First-principles data

scheelite-type YVO4 (space group I41/a) was studied in r2SCANh, where its cell volume V (Z = 4) equals 281.9 Å³ and its volume per atom equals 11.75 Å³.
Within HSE06 hybrid DFT, ZrTiZn (space group P4/mmm) is found to have a unit cell volume of 110.2 Å³, a number of formula units Z of 2 and a volume per atom of 18.37 Å³.
BaSnAsI (space group Pmm2) was studied in DFT (PBE), where its cell volume V equals 203.5 Å³ and its number of formula units Z equals 1.
rhombohedral SnGe2I6 (space group R-3) was studied in r2SCAN+rVV10, where its conventional cell volume (hexagonal axes) equals 1005 Å³ and its number of formula units Z equals 3.
VNi2 (space group I4/mmm) was studied in HSE06 hybrid DFT, where its unit-cell volume equals 67.11 Å³, its number of atoms in the cell equals 6 and its volume per atom equals 11.19 Å³.
tetragonal Sc2HfZr5N8 (space group I4/mmm) was studied in N12, where its unit-cell volume equals 366.1 Å³, its number of atoms in the cell equals 32 and its volume per atom equals 11.44 Å³.
Within MACE-MPA-0+D3(BJ) (machine-learned potential), Ba3In2O6 (space group I4/mmm) is found to have a unit cell volume of 389.5 Å³ and a number of atoms in the cell of 22.
Within PBEsol+D3(BJ), Sr2BaAl (space group P4mm) is found to have a unit-cell volume (4 atoms) of 159.2 Å³.
KCaCdAlS4 (space group Pc) was studied in r2SCAN meta-GGA, where its unit cell volume (16 atoms) equals 400.0 Å³.
Within PET-OMat-S (machine-learned potential), monoclinic Ag2HgSnTeSe3 (space group Cm) is found to have a cell volume (Z = 2) of 488.4 Å³.
rhombohedral Ca7MgTi8O24 (space group R3) was studied in r2SCAN meta-GGA, where its cell volume (hexagonal axes, 120 atoms) equals 1350 Å³ and its volume per atom equals 11.25 Å³.
Within r2SCAN+rVV10, Tl2CmP2S7 (space group C2/m) is found to have a unit cell volume (48 atoms) of 1196 Å³.
ZrNb2Pb (space group P42/mmc) was studied in r2SCAN meta-GGA, where its conventional cell volume (8 atoms) equals 162.2 Å³.
Within PET-OMAD-S+D3(BJ) (machine-learned potential), rhombohedral Hg3B2O6 (space group R-3c) is found to have a volume of the unit cell (hexagonal axes, Z = 6) of 865.9 Å³.
tetragonal YNiAsO (space group P4/nmm) was studied in r2SCAN meta-GGA, where its conventional cell volume (Z = 2) equals 123.8 Å³.
Within MACE-MPA-0 (machine-learned potential), rhombohedral Fe2Co4PbSi (space group R-3m) is found to have a volume of the unit cell (hexagonal axes) of 305.1 Å³, a number of formula units Z of 3 and a volume per atom of 12.71 Å³.
testibiopalladite (PdSbTe) was studied in DFT (PBEsol), where its cell volume (Z = 4) equals 278.5 Å³.
Within OFR2, tetragonal LaPt3Ge (space group P4mm) is found to have a volume of the conventional unit cell (5 atoms) of 95.02 Å³.
rhombohedral ordered Sc0.75Ga0.25N (space group R-3m) was studied in PET-MAD-S 1.6 (machine-learned potential), where its cell volume (hexagonal axes) equals 258.7 Å³ and its number of atoms in the cell equals 24.
Within SevenNet-l3i5 (machine-learned potential), MgCo6Ge6 (space group P6/mmm) is found to have a unit cell volume (13 atoms) of 171.7 Å³.
Within HSE06 hybrid DFT, monoclinic Cu2HgIn2S5 (space group Cm) is found to have a unit cell volume of 447.6 Å³, a number of atoms in the cell of 20 and a volume per atom of 22.38 Å³.
Within r2SCAN meta-GGA, rhombohedral NbSi3CGe3 (space group R3m) is found to have a unit cell volume (hexagonal axes, Z = 3) of 440.3 Å³.
Within PBE+U, TiO2(B) (space group C2/m) is found to have a cell volume V (24 atoms) of 301.4 Å³.
cubic ordered Nb0.5Ta0.5 (space group Pm-3m) was studied in rSCAN, where its cell volume (2 atoms) equals 36.25 Å³.
β-HfNBr (space group R-3m) was studied in r2SCAN+rVV10, where its cell volume (hexagonal axes, 18 atoms) equals 329.8 Å³.
orthorhombic BaRhO3 (space group Pnma) was studied in DFT (PBE), where its volume of the unit cell equals 299.6 Å³ and its number of formula units Z equals 4.
Within HSE06 hybrid DFT, orthorhombic BaCdSn (space group Cmcm) is found to have a volume of the conventional unit cell of 414.4 Å³ and a number of formula units Z of 4.
Within HSE06 hybrid DFT, tetragonal Ti4V4C3N (space group I4mm) is found to have a conventional cell volume of 269.7 Å³, a number of atoms in the cell of 24 and a volume per atom of 11.24 Å³.
orthorhombic ordered Ge0.25Si0.75 (space group Pmn21) was studied in PET-OMat-S (machine-learned potential), where its unit-cell volume equals 169.2 Å³ and its number of atoms in the cell equals 8.
cubic CSiO4 (space group F-43m) was studied in DFT (PBEsol), where its volume of the unit cell (24 atoms) equals 319.2 Å³.
monoclinic CuNiGe2O6 (space group C2/c) was studied in r2SCAN+U, where its cell volume V equals 436.8 Å³ and its number of formula units Z equals 4.
Within r2SCAN+rVV10, 1T-PtS2 is found to have a unit-cell volume (Z = 1) of 56.04 Å³.